Simulation summary

ScF3 (space group Pm-3m), Zn on Sc's site
functional: r²SCAN with HSE06 band edges
zero-phonon line for electron capture in charge state 0: 5.63 eV
lattice relaxation energy for electron capture by the 0 charge state: 1.68 eV
average phonon energy for electron capture in charge state 0: 74 meV
HR factor S, lower limit (e⁻ capture, charge state 0): 22.7
classical CC-diagram barrier to nonradiative electron trapping by a defect of charge 0: 2.32 eV
vertical emission energy for radiative electron capture by the 0 state: 3.95 eV

Au₂O(SeO₃)₂ (space group Pba2), Ni-for-Au substitution (Ni_Au)
functional: r²SCAN+rVV10 with HSE06 band edges
ZPL for capture of a valence-band hole (initial charge state -1): 1.91 eV
E_rel (h⁺ capture at q = -1): 0.19 eV
mean energy of the phonons coupled to hole capture by a centre of charge -1: 80 meV
classical hole capture barrier (q = -1): 3.95 eV
emission maximum assuming radiative hole capture by a center of charge -1: 1.72 eV
PL band width W(300 K) for hole capture by the -1 state: 0.30 eV

TlSbP₂S₆ (space group P2₁), S vacancy (V_S), Wyckoff position 2a (0.09, 0.7, 0.23)
functional: r²SCAN+rVV10 with HSE06 band edges
zero-phonon line for electron capture in charge state +1: 1.98 eV
lattice relaxation energy for electron capture by the +1 charge state: 0.78 eV
average phonon energy for electron capture in charge state +1: 38 meV
HR factor S, lower limit (e⁻ capture, charge state +1): 20.6
classical CC-diagram barrier to nonradiative electron trapping by a defect of charge +1: 0.46 eV
vertical emission energy for radiative electron capture by the +1 state: 1.20 eV

Y₃O₄Br (space group Cmcm), native Y interstitial (Yᵢ)
functional: r²SCAN with HSE06 band edges
ZPL for capture of a valence-band hole (initial charge state +2): 4.31 eV
E_rel (h⁺ capture at q = +2): 0.97 eV
mean energy of the phonons coupled to hole capture by a centre of charge +2: 54 meV
lower limit on the Huang–Rhys factor for hole capture by a center of charge +2: 18.2
emission maximum assuming radiative hole capture by a center of charge +2: 3.34 eV

CaMgSe2 (space group R-3m), Pr on Ca's site
functional: r²SCAN with HSE06 band edges
remark: further charges may be stable
ZPL for capture of a valence-band hole (initial charge state 0): 2.77 eV
E_rel (h⁺ capture at q = 0): 0.35 eV
mean energy of the phonons coupled to hole capture by a centre of charge 0: 27 meV
lower limit on the Huang–Rhys factor for hole capture by a center of charge 0: 12.9
classical hole capture barrier (q = 0): 4.16 eV
emission maximum assuming radiative hole capture by a center of charge 0: 2.41 eV

tritin tetroxide (space group P2₁/c), Cl-for-O substitution (Cl_O), on the 4e position, fractional coordinates 0.23, 0.68, 0.5
functional: HSE06 hybrid DFT
ZPL for capture of a valence-band hole (initial charge state 0): 2.19 eV
E_rel (h⁺ capture at q = 0): 0.44 eV
mean energy of the phonons coupled to hole capture by a centre of charge 0: 38 meV
lower limit on the Huang–Rhys factor for hole capture by a center of charge 0: 11.7
classical hole capture barrier (q = 0): 1.73 eV
emission maximum assuming radiative hole capture by a center of charge 0: 1.75 eV

Mg₂HgS₃ (magnesium mercury sulfide) (space group Fdd2), Li-for-Mg substitution (Li_Mg), 16b site (0.0, 0.17, 0.5)
functional: r²SCAN with HSE06 band edges
zero-phonon line for electron capture in charge state 0: 2.17 eV
lattice relaxation energy for electron capture by the 0 charge state: 0.74 eV
average phonon energy for electron capture in charge state 0: 24 meV
HR factor S, lower limit (e⁻ capture, charge state 0): 31.0
classical CC-diagram barrier to nonradiative electron trapping by a defect of charge 0: 0.68 eV
vertical emission energy for radiative electron capture by the 0 state: 1.42 eV

silver indium tungstate (space group P2/c), H at an interstitial site (Hᵢ)
functional: r²SCAN with HSE06 band edges
ZPL for capture of a valence-band hole (initial charge state 0): 2.80 eV
E_rel (h⁺ capture at q = 0): 0.71 eV
mean energy of the phonons coupled to hole capture by a centre of charge 0: 77 meV
lower limit on the Huang–Rhys factor for hole capture by a center of charge 0: 9.3
classical hole capture barrier (q = 0): 1.53 eV
emission maximum assuming radiative hole capture by a center of charge 0: 2.09 eV

Ba2Y(CO3)2F3 (space group Pbcn), S on F's site, site 8d at 0.09 0.15 0.58
functional: r²SCAN with HSE06 band edges
remark: further charges may be stable
zero-phonon line for electron capture in charge state 0: 4.63 eV
lattice relaxation energy for electron capture by the 0 charge state: 1.03 eV
average phonon energy for electron capture in charge state 0: 53 meV
HR factor S, lower limit (e⁻ capture, charge state 0): 19.3
classical CC-diagram barrier to nonradiative electron trapping by a defect of charge 0: 3.14 eV
vertical emission energy for radiative electron capture by the 0 state: 3.60 eV

beta-zinc oxalate, H at an interstitial site (Hᵢ)
functional: r²SCAN with HSE06 band edges
ZPL for capture of a valence-band hole (initial charge state -1): 2.95 eV

Ca₂HfO₄ (calcium hafnium oxide) (space group Pbam), O vacancy (V_O), Wyckoff position 4g (0.23, 0.04, 0)
functional: r²SCAN with HSE06 band edges
remark: further charges may be stable
ZPL for capture of a valence-band hole (initial charge state +1): 3.11 eV
mean energy of the phonons coupled to hole capture by a centre of charge +1: 48 meV
emission maximum assuming radiative hole capture by a center of charge +1: 1.93 eV

CdZn3Se4 (space group P-43m), F on Se's site
functional: r²SCAN with HSE06 band edges
ZPL for capture of a valence-band hole (initial charge state -1): 1.52 eV
E_rel (h⁺ capture at q = -1): 0.55 eV
mean energy of the phonons coupled to hole capture by a centre of charge -1: 20 meV
lower limit on the Huang–Rhys factor for hole capture by a center of charge -1: 27.2
classical hole capture barrier (q = -1): 0.43 eV
emission maximum assuming radiative hole capture by a center of charge -1: 0.97 eV

MgAs₂ (magnesium arsenide) (space group I4₁22), Si-for-As substitution (Si_As)
functional: r²SCAN with HSE06 band edges
zero-phonon line for electron capture in charge state 0: 0.84 eV
lattice relaxation energy for electron capture by the 0 charge state: 0.29 eV
average phonon energy for electron capture in charge state 0: 28 meV
HR factor S, lower limit (e⁻ capture, charge state 0): 10.5
classical CC-diagram barrier to nonradiative electron trapping by a defect of charge 0: 0.26 eV
vertical emission energy for radiative electron capture by the 0 state: 0.55 eV

Mg2GeO4 (space group Fd-3m), Al on Ge's site
functional: r²SCAN with HSE06 band edges
remark: further charges may be stable
zero-phonon line for electron capture in charge state 0: 3.37 eV
lattice relaxation energy for electron capture by the 0 charge state: 1.32 eV
average phonon energy for electron capture in charge state 0: 65 meV
HR factor S, lower limit (e⁻ capture, charge state 0): 20.4
classical CC-diagram barrier to nonradiative electron trapping by a defect of charge 0: 0.80 eV
vertical emission energy for radiative electron capture by the 0 state: 2.05 eV

wurtzite GaN (space group P63mc), interstitial W
functional: r²SCAN with HSE06 band edges
remark: further charges may be stable
zero-phonon line for electron capture in charge state +3: 1.71 eV
emission FWHM at 300 K for electron capture in charge state +3: 0.54 eV

ordered Hg₀.₂Cd₀.₈Se (space group P3m1), Cd vacancy (V_Cd), Wyckoff position 1b at (1/3, 2/3, 0.1)
functional: r²SCAN+rVV10 with HSE06 band edges
zero-phonon line for electron capture in charge state -1: 0.62 eV
lattice relaxation energy for electron capture by the -1 charge state: 0.28 eV
average phonon energy for electron capture in charge state -1: 14 meV
classical CC-diagram barrier to nonradiative electron trapping by a defect of charge -1: 0.10 eV
vertical emission energy for radiative electron capture by the -1 state: 0.33 eV
emission FWHM at 300 K for electron capture in charge state -1: 0.29 eV

MgTe₂O₅ (space group Pbcn), F-for-O substitution (F_O), 8d site (0.19, 0.21, 0.18)
functional: r²SCAN with HSE06 band edges
ZPL for capture of a valence-band hole (initial charge state -1): 1.77 eV
E_rel (h⁺ capture at q = -1): 1.33 eV
mean energy of the phonons coupled to hole capture by a centre of charge -1: 35 meV
classical hole capture barrier (q = -1): 0.04 eV

trigonal Te (space group P3121), F on Te's site
functional: r²SCAN+rVV10 with HSE06 band edges
zero-phonon line for electron capture in charge state 0: 0.40 eV
lattice relaxation energy for electron capture by the 0 charge state: 0.18 eV
average phonon energy for electron capture in charge state 0: 10 meV
HR factor S, lower limit (e⁻ capture, charge state 0): 17.5
classical CC-diagram barrier to nonradiative electron trapping by a defect of charge 0: 0.07 eV

antimony phosphate (space group P2₁/m), N-for-O substitution (N_O), on the 2e position, fractional coordinates 0.83, 0.25, 0.33
functional: r²SCAN+rVV10 with HSE06 band edges
zero-phonon line for electron capture in charge state 0: 3.98 eV

NaLuS2 (space group R-3m), S vacancy
functional: r²SCAN with HSE06 band edges
remark: further charges may be stable
ZPL for capture of a valence-band hole (initial charge state +1): 1.81 eV
mean energy of the phonons coupled to hole capture by a centre of charge +1: 22 meV

RbZn4(BO3)3 (space group P2/c), N on O's site, site 4g at 0.27 0.3 0.04
functional: r²SCAN with HSE06 band edges
zero-phonon line for electron capture in charge state 0: 2.51 eV
lattice relaxation energy for electron capture by the 0 charge state: 1.01 eV
average phonon energy for electron capture in charge state 0: 94 meV
HR factor S, lower limit (e⁻ capture, charge state 0): 10.7
classical CC-diagram barrier to nonradiative electron trapping by a defect of charge 0: 0.56 eV
vertical emission energy for radiative electron capture by the 0 state: 1.50 eV

ordered CdTe₀.₂₅Se₀.₇₅ (space group P4̄3m), Se vacancy (V_Se)
functional: r²SCAN+rVV10 with HSE06 band edges
remark: further charges may be stable
zero-phonon line for electron capture in charge state +1: 0.87 eV
average phonon energy for electron capture in charge state +1: 13 meV
classical CC-diagram barrier to nonradiative electron trapping by a defect of charge +1: 0.01 eV

bismuth oxide (space group P2₁/c), O vacancy (V_O), on the 4e position, fractional coordinates 0.22, 0.56, 0.57
functional: r²SCAN with HSE06 band edges
ZPL for capture of a valence-band hole (initial charge state 0): 1.90 eV
E_rel (h⁺ capture at q = 0): 0.85 eV
mean energy of the phonons coupled to hole capture by a centre of charge 0: 33 meV
lower limit on the Huang–Rhys factor for hole capture by a center of charge 0: 25.9
classical hole capture barrier (q = 0): 0.32 eV
emission maximum assuming radiative hole capture by a center of charge 0: 1.04 eV

InAlTe3 (space group Cc), Te vacancy, site 4a at 0.39 0.43 0.65
functional: r²SCAN+rVV10 with HSE06 band edges
remark: further charges may be stable
ZPL for capture of a valence-band hole (initial charge state -1): 1.39 eV
E_rel (h⁺ capture at q = -1): 0.38 eV
mean energy of the phonons coupled to hole capture by a centre of charge -1: 15 meV
lower limit on the Huang–Rhys factor for hole capture by a center of charge -1: 25.8
classical hole capture barrier (q = -1): 0.67 eV
emission maximum assuming radiative hole capture by a center of charge -1: 1.01 eV

wollastonite (calcium metasilicate) (space group P1̄), N-for-O substitution (N_O), Wyck. 2i, x/a = 0.27, y/b = 0.32, z/c = 0.28
functional: r²SCAN with HSE06 band edges
zero-phonon line for electron capture in charge state 0: 3.83 eV
lattice relaxation energy for electron capture by the 0 charge state: 1.48 eV
average phonon energy for electron capture in charge state 0: 81 meV
HR factor S, lower limit (e⁻ capture, charge state 0): 18.2
vertical emission energy for radiative electron capture by the 0 state: 2.35 eV

Ba₅V₃O₁₂F apatite, Mo-for-vanadium substitution (Mo_V)
functional: r²SCAN with HSE06 band edges
ZPL for capture of a valence-band hole (initial charge state 0): 4.32 eV
E_rel (h⁺ capture at q = 0): 1.44 eV
mean energy of the phonons coupled to hole capture by a centre of charge 0: 63 meV
lower limit on the Huang–Rhys factor for hole capture by a center of charge 0: 22.9
classical hole capture barrier (q = 0): 1.44 eV
emission maximum assuming radiative hole capture by a center of charge 0: 2.88 eV

Rb2NaAl6F21 (space group C2), O on F's site, site 4c at 0.03 0.65 0.29
functional: r²SCAN with HSE06 band edges
remark: By its imaginary polar vibration the perfect crystal would distort at 0 K, and these numbers are for the undistorted form
zero-phonon line for electron capture in charge state 0: 5.23 eV
lattice relaxation energy for electron capture by the 0 charge state: 2.35 eV
average phonon energy for electron capture in charge state 0: 64 meV
HR factor S, lower limit (e⁻ capture, charge state 0): 36.9
vertical emission energy for radiative electron capture by the 0 state: 2.88 eV

Mg₃MoN₄ (magnesium molybdenum nitride) (space group Pmn2₁), Dy-for-Mg substitution (Dy_Mg), Wyckoff position 2a (0, 0.16, 0)
functional: r²SCAN with HSE06 band edges
remark: further charges may be stable
ZPL for capture of a valence-band hole (initial charge state 0): 3.14 eV
E_rel (h⁺ capture at q = 0): 0.67 eV
mean energy of the phonons coupled to hole capture by a centre of charge 0: 83 meV
lower limit on the Huang–Rhys factor for hole capture by a center of charge 0: 8.1
classical hole capture barrier (q = 0): 2.28 eV
emission maximum assuming radiative hole capture by a center of charge 0: 2.47 eV

monoclinic lanthanum tantalate (space group P2₁/c), O vacancy (V_O), on the 4e position, fractional coordinates 0.16, -0.01, 0.14
functional: r²SCAN with HSE06 band edges
remark: further charges may be stable
ZPL for capture of a valence-band hole (initial charge state +1): 3.97 eV
mean energy of the phonons coupled to hole capture by a centre of charge +1: 49 meV
emission maximum assuming radiative hole capture by a center of charge +1: 2.63 eV

orthorhombic SiP (space group Cmc21), C on P's site, site 4a at 0 0.11 0.35
functional: r²SCAN+rVV10 with HSE06 band edges
zero-phonon line for electron capture in charge state 0: 0.97 eV
lattice relaxation energy for electron capture by the 0 charge state: 0.13 eV
average phonon energy for electron capture in charge state 0: 51 meV
HR factor S, lower limit (e⁻ capture, charge state 0): 2.6
classical CC-diagram barrier to nonradiative electron trapping by a defect of charge 0: 1.31 eV
vertical emission energy for radiative electron capture by the 0 state: 0.83 eV

ZnV2O6 (space group Pbcn), V on Zn's site
functional: r²SCAN with HSE06 band edges
remark: further charges may be stable
ZPL for capture of a valence-band hole (initial charge state +2): 1.96 eV
E_rel (h⁺ capture at q = +2): 0.73 eV
mean energy of the phonons coupled to hole capture by a centre of charge +2: 77 meV
lower limit on the Huang–Rhys factor for hole capture by a center of charge +2: 9.4
classical hole capture barrier (q = +2): 0.52 eV
emission maximum assuming radiative hole capture by a center of charge +2: 1.23 eV

Li₈Ta₂O₉ (lithium tantalum oxide) (space group P1̄), Li vacancy (V_Li), Wyck. 2i, x/a = 0.45, y/b = 0.12, z/c = 0.26
functional: r²SCAN with HSE06 band edges
zero-phonon line for electron capture in charge state 0: 3.94 eV
lattice relaxation energy for electron capture by the 0 charge state: 1.69 eV
average phonon energy for electron capture in charge state 0: 61 meV
HR factor S, lower limit (e⁻ capture, charge state 0): 27.5
classical CC-diagram barrier to nonradiative electron trapping by a defect of charge 0: 0.75 eV
vertical emission energy for radiative electron capture by the 0 state: 2.25 eV